First-principles data

DFT-LDA predicts that the Mg_Ge defect (4-fold site) in titanite-type CaGe2O5 (C2/c, monoclinic) (12.5% Mg-doped) has a net μ_spin per cell of 2 μB and a highest spin magnetic moment among all atomic sites of 0.517 μB.
DFT-LDA gives the C_O defect in O6 Ru2 Sr1 (P-31m, trigonal) (16.7% C-doped) (remark: doubtful) a net μ_spin per cell of 0.001 μB and a highest spin magnetic moment among all atomic sites of 0.000 μB.
r2SCAN meta-GGA predicts that the Ni_Ti (q = 0) defect in Ba1 Ni1 P2 Ti1 (I-4m2, tetragonal) (supercell size: 25 atoms) (remark: doubtful: the moment doesn't fit the electron count, so bands are partly filled on this k-mesh) has a net μ_spin per cell of 2.787 μB and a highest spin magnetic moment among all atomic sites of 0.553 μB.
r2SCAN meta-GGA predicts that the O_i (q = 0) defect in Ag2 Cu1 Fe1 O4 (P2/m, monoclinic) (supercell size: 32 atoms) (remark: doubtful) has a net μ_spin per cell of 8.057 μB and a highest spin magnetic moment among all atomic sites of 3.992 μB.
MS0 predicts that the Nb_In defect in wurtzite InAs (P6_3mc, hexagonal) (substituted fraction x = 1/18) (remark: doubtful: the moment doesn't fit the electron count, so bands are partly filled on this k-mesh) has a net μ_spin per cell of 1.749 μB and a highest spin magnetic moment among all atomic sites of 1.178 μB.
r2SCAN meta-GGA predicts that Si substituting for V in B-V2O5 (C2/c) (1 in 8) has a net μ_spin per cell of 1 μB and a highest spin magnetic moment among all atomic sites of 0.730 μB.
HSE06+D3(BJ) predicts that the Sn_Al defect in Al2 Mg2 Se5 (P-3m1, trigonal) (substituted fraction x = 1/8) (remark: doubtful) has a net μ_spin per cell of 0.500 μB and a highest spin magnetic moment among all atomic sites of 0.113 μB.
r2SCAN meta-GGA gives the S_I defect (next to 2 Ca and 1 Sr) in a sheet of Ca1 I6 Sr2 (substituted fraction x = 1/18) a net μ_spin per cell of 1 μB and a highest spin magnetic moment among all atomic sites of 0.608 μB.
TM gives the Mo_Si defect in chalcopyrite MgSiP2 (substituted fraction x = 1/16) a net μ_spin per cell of 2.001 μB and a highest spin magnetic moment among all atomic sites of 1.343 μB.
LDA+U predicts that the V_O (q = 0) defect in Am1 Cl1 O1 (P4/nmm, tetragonal) (supercell size: 24 atoms) has a net μ_spin per cell of 50 μB and a highest spin magnetic moment among all atomic sites of 5.479 μB.
r2SCAN meta-GGA gives the V_N (q = 0) defect (next to 1 Al and 3 Ga) in ordered Ga2.5Al0.5N2P (P3, trigonal) (supercell size: 36 atoms) a net μ_spin per cell of 1 μB and a highest spin magnetic moment among all atomic sites of 0.092 μB.
r2SCAN+rVV10 gives the Ni_Cu defect in Cu1 O3 Si1 (P2_1/m, monoclinic) (substituted fraction x = 1/6) (remark: not the ground state; doubtful: the run may have ended in a false, metastable or unconverged electronic or spin state) a net μ_spin per cell of 5 μB and a highest spin magnetic moment among all atomic sites of 0.696 μB.
PBEsol+SOC gives the V_N (q = 0) defect in ordered Hg0.5Zn0.5C2N2Se2 (P1, triclinic) (supercell size: 28 atoms) a net μ_spin per cell of 0.999 μB, a highest spin magnetic moment among all atomic sites of 0.322 μB and a maximum magnitude of the site-projected orbital moment of 0.002 μB.
DFT (PBEsol) predicts that the Ag_Pd defect (site 1 of 5) in Mg1 Pd14 V1 (P4/mmm, tetragonal) (substituted fraction x = 1/28) (remark: doubtful) has a net μ_spin per cell of 1.15 μB.
rVV10 predicts that Sb substituting for Sn (site 2 of 2) in Sn2PtS3Se3 (P3m1) (1 in 8) (remark: doubtful: the moment doesn't fit the electron count, so bands are partly filled on this k-mesh) has a net μ_spin per cell of 0.510 μB and a highest spin magnetic moment among all atomic sites of 0.042 μB.
r2SCAN meta-GGA predicts that the Mo_Ta defect in O7 Ta1 Y3 (Cmcm, orthorhombic) (substituted fraction x = 1/4) has a net μ_spin per cell of 1 μB.
r2SCAN meta-GGA predicts that substitutional vanadium on the Sb site (3-fold site) in stibnite Sb2S3 (Pnma, orthorhombic) (substituted fraction x = 1/16) has a net μ_spin per cell of 2 μB and a highest spin magnetic moment among all atomic sites of 1.865 μB.
r2SCAN meta-GGA predicts that the Mg_W defect in Ba3 O9 W2 (R-3c, rhombohedral) (substituted fraction x = 1/4) has a net μ_spin per cell of 4 μB and a highest spin magnetic moment among all atomic sites of 0.769 μB.
Hartree-Fock predicts that the V_Cd (q = 0) defect in Al1 Cd1 Cu1 S3 (Cm, monoclinic) (supercell size: 36 atoms) (remark: doubtful) has a net μ_spin per cell of 2 μB.
LAK predicts that a neutral Al vacancy in Al2WO6 (P-31m) (27-atom cell) has a net μ_spin per cell of 3 μB and a highest spin magnetic moment among all atomic sites of 0.464 μB.
r2SCAN+rVV10 gives the Co_Si defect in Cu2 S3 Si1 (Cmc2_1, orthorhombic) (25% Co-doped) (remark: doubtful: the moment doesn't fit the electron count, so bands are partly filled on this k-mesh) a net μ_spin per cell of 1.781 μB and a highest spin magnetic moment among all atomic sites of 1.985 μB.
r2SCAN+SOC predicts that a neutral La interstitial in SrLaCoH6 (F-43m) (36-atom cell) (remark: doubtful) has a net μ_spin per cell of 10.79 μB.
r2SCAN meta-GGA gives Pb substituting for Sc (site 2 of 2) in YSc4In2N7 (C2/m) (1 in 8) a net μ_spin per cell of 1 μB and a highest spin magnetic moment among all atomic sites of 0.187 μB.
DFT (PBEsol) gives the Al_Sn defect in a sheet of At2 Sn1 (substituted fraction x = 1/12) a net μ_spin per cell of 1 μB and a highest spin magnetic moment among all atomic sites of 0.382 μB.
r2SCAN meta-GGA predicts that the S_O defect in Ca1 Cu3 O4 (Cmmm, orthorhombic) (25% S-doped) (remark: doubtful: the moment doesn't fit the electron count, so bands are partly filled on this k-mesh) has a net μ_spin per cell of 0.840 μB and a highest spin magnetic moment among all atomic sites of 0.429 μB.
r2SCAN meta-GGA gives the O_F defect in Ba1 F6 Rh1 (R-3m, rhombohedral) (substituted fraction x = 1/18) a net μ_spin per cell of 4 μB and a highest spin magnetic moment among all atomic sites of 0.807 μB.
DFT (PBEsol) gives the V_Li (q = 0) defect (site 1 of 2) in Ir1 Li3 O4 (P-1, triclinic) (supercell size: 32 atoms) (remark: doubtful) a net μ_spin per cell of 0.485 μB and a highest spin magnetic moment among all atomic sites of 0.701 μB.
r2SCAN+D3(BJ) predicts that the P_O defect (next to 1 Ga and 2 Sc) in Ga1 O3 Sc1 (C2/c, monoclinic) (substituted fraction x = 1/24) has a net μ_spin per cell of 1 μB and a highest spin magnetic moment among all atomic sites of 0.398 μB.
Hartree-Fock predicts that the V_Cl (q = 0) defect (site 2 of 3) in Cl3 N3 Ti1 (P-1, triclinic) (supercell size: 28 atoms) has a net μ_spin per cell of 1 μB and a highest spin magnetic moment among all atomic sites of 0.821 μB.
r2SCAN meta-GGA predicts that the Y_Ca defect in scheelite CaWO4 (12.5% Y-doped) has a net μ_spin per cell of 1.002 μB and a highest spin magnetic moment among all atomic sites of 0.325 μB.
optB86b-vdW gives the V_S (q = 0) defect in Na2 O3 S1 (P-3, trigonal) (supercell size: 36 atoms) a net μ_spin per cell of 4 μB and a highest spin magnetic moment among all atomic sites of 1.030 μB.
rVV10 gives a neutral U-on-W antisite in UWB4 (Cmmm) (24-atom cell) (remark: doubtful) a net μ_spin per cell of 2.386 μB.